crystal & symmetry & case & measured & functional & remark & result \\
\hline
orthorhombic IrHfGe(112) surface & Pnma & - & - & r²SCAN & - & surface energy 1.72 J m-2 \\
tetragonal CdSiN2 & I-42d & - & - & r²SCAN & - & position of the strongest infrared absorption band 683 cm-1; band strength A of the most intense IR absorption 1373 km/mol; total infrared intensity 4499 km/mol; frequency of the highest polar LO mode 1004 cm-1 \\
orthorhombic Au2PdZr & Pmmn & - & - & r²SCAN & - & wavelength of the dip in R(λ) 560 nm; reflectance at the dip minimum 44 % \\
triclinic C11H10Br2O2 & P-1 & - & - & r2SCAN+rVV10 & - & computed smallest valence-to-conduction band separation at the same k-point 4.13 eV \\
monoclinic ZrSc2Ba3SO8 & C2/m & - & - & PBEsol & - & bulk modulus K 123 GPa \\
CsCl-type CsI & Pm-3m & structure relaxed with r2SCAN+rVV10 & refractive index = 1.8 (at 589 nm) & r2SCAN with spin-orbit coupling, by independent particles and with the shift to HSE06's gap, at 589 nm & - & refractive index (RI) 1.88; refractive index anisotropy (Δn) 0.000 \\
monoclinic Rb5SiO5H & C2/m & electron carriers & - & HSE06+SOC & - & S at carrier concentration 1e+18 cm⁻³ and T = 300 K -394 μV/K; S at carrier concentration 1e+19 cm⁻³ and T = 300 K -204 μV/K; S at carrier concentration 1e+20 cm⁻³ and T = 300 K -64 μV/K \\
monoclinic CuRbCl3 & C2/c & - & - & r2SCAN+U+rVV10 & - & energy above the hull (EAH) 0.0 meV atom⁻¹; mass per unit volume 3.43 g cm⁻³ \\
monoclinic Al2La3Ge4 & C2/m & - & - & r²SCAN & - & wavelength of the dip in R(λ) 450 nm; reflectance at the dip minimum 42 % \\
cubic GaPdCoMn & F-43m & - & - & r2SCAN+SOC & - & local orbital moment on Mn for spin quantisation along the a axis 0.010 Bohr magnetons; local orbital moment on Co for spin quantisation along the a axis 0.042 Bohr magnetons; local orbital moment on Pd for spin quantisation along the a axis 0.012 Bohr magnetons \\
monoclinic Si5Se6 & C2/m & - & - & r²SCAN & - & mass per unit volume 4.436 g cm⁻³; average nearest-neighbor distance 2.515 Å; lattice parameter a 6.517 Å; unit-cell parameter b 11.37 Å; c-axis lattice parameter 6.557 Å; lattice angle β of the conventional cell 108.8 ° \\
AgTaS3 & Cmcm & Au substituting for Ag, 1 in 6 & - & r2SCAN+SOC & doubtful: the average over energy may be far from the value at the Fermi level itself, and can even change the other way & density of states within about 0.4 eV of the Fermi energy 0.037 states/eV per atom \\
trigonal Mg2BaSb2 & P-3m1 & - & - & r2SCAN+rVV10 with HSE06 band edges & - & Fermi-level limit for hole doping measured upward from the top of the valence band -0.13 eV; n-type doping limit below the CBM -0.54 eV \\
trigonal V2SiMoC4 & P3m1 & -0.5% biaxial strain parallel to (0001) & - & HSE06 & - & average volume per atom 11.2 Å³ per atom \\
amorphous SiO2 & - & silicon-site germanium (GeSi) & - & HSE06 & this method failed its lab check; a learned potential made the glass; HSE06 spreads holes too much in silica & standard deviation over sites of the 0/-1 transition level above the valence band edge 0.12 eV; standard deviation over sites of the -1/-2 transition level above the valence band edge 0.49 eV; standard deviation over sites of the 0/-2 transition level above the valence band edge 0.28 eV \\
Yb2BiO2(AsO4) & Cmc21 & - & - & r²SCAN & - & net magnetic moment μ 0.03 μ_B/atom \\